Simulation summary

## intermetallic PtAuPb₂ in Pmma
DFT (PBEsol) results
remark: doubtful: it relaxed to a cell whose proportions differ from the given one's by over 8%
volume of the unit cell: 181.3 Å³
number of atoms in the cell: 8
volume per atom: 22.66 Å³

## strontium indium arsenide SrIn₂As₂ in P6₃/mmc
r2SCAN+rVV10 results
cell volume V (Z = 2): 280.9 Å³
volume per atom: 28.09 Å³

## intermetallic YUBi₂ in P4/mmm
hybrid DFT (HSE06) results
cell volume: 127.9 Å³
number of formula units Z: 1

## GaNi3 in Pm-3m
DFT (r2SCAN) results
unit cell volume: 44.37 Å³
number of formula units Z: 1

## LaY5Al4 in P4/mmm
r2SCAN+rVV10 results
unit cell volume (10 atoms): 256.1 Å³

## hafnium tantalum carbide Hf₃TaC₄ in Pm3̄m
DFT (LDA) results
unit cell volume (Z = 1): 93.18 Å³
volume per atom: 11.65 Å³

## In₃CuP₂Te₂ in P4̄m2
hybrid DFT (HSE06) results
volume of the unit cell: 223.7 Å³
number of formula units Z: 1

## Sc₂GeTe₄ in R3̄m
vdW-DF-cx results
volume of the conventional unit cell (hexagonal axes, Z = 3): 593.7 Å³

## K4Mg4As2BiSb in I4mm
r2SCAN+SOC results
unit-cell volume (24 atoms): 713.1 Å³
volume per atom: 29.71 Å³

## intermetallic NbAu₂ in I4/mmm
rVV10+SOC results
unit cell volume (Z = 2): 108.8 Å³

## Cs₂TeI₆ (cesium hexaiodotellurate) in Fm3̄m
hybrid DFT (HSE06) results
unit cell volume (36 atoms): 1720 Å³

## ordered Sb₂Se₀.₅Te₂.₅ in P2/m
rev-vdW-DF2 results
volume of the unit cell: 318.3 Å³
number of atoms in the cell: 10
volume per atom: 31.83 Å³

## AlZnLa₃SeS₆ in P6₃
r2SCAN+rVV10 results
unit cell volume: 562.8 Å³
number of formula units Z: 2
volume per atom: 23.45 Å³

## CsCd3ScTe5 in R3m
DFT (r2SCAN) results
conventional cell volume (hexagonal axes, Z = 3): 1078 Å³

## sodium tin selenide Na₂SnSe₃ in Cmc2₁
r2SCAN+rVV10 results
cell volume V: 730.8 Å³
number of formula units Z: 4

## NbSeF₂ in Cmmm
DFT (r2SCAN) results
unit-cell volume (Z = 4): 247.5 Å³

## Ga₂Pt₂TiHfLi₂ in P4̄m2
DFT (r2SCAN) results
unit cell volume (8 atoms): 118.4 Å³

## 4H-Au in P63/mmc
DFT (r2SCAN) results
unit cell volume (4 atoms): 70.20 Å³

## TiSiO₄ (titanium orthosilicate) in Cmmm
DFT (r2SCAN) results
unit-cell volume (12 atoms): 109.1 Å³

## face-centered cubic rhodium metal
DFT (PBE) results
volume of the unit cell (4 atoms): 56.19 Å³

## Ti2ZnN in P63/mmc
optB88-vdW results
unit-cell volume (8 atoms): 105.5 Å³

## cobalt nitride Co₈N in Fm3̄m
DFT (r2SCAN) results
unit cell volume: 368.6 Å³
number of atoms in the cell: 36

## Ge2Si3C2 in R3m
GFN1-xTB (tight binding) results
volume of the unit cell (hexagonal axes, Z = 6): 690.0 Å³
volume per atom: 16.43 Å³

## SmBe2ScS5 in Cm
r2SCAN+rVV10 results
unit cell volume: 657.4 Å³
number of formula units Z: 4
volume per atom: 18.26 Å³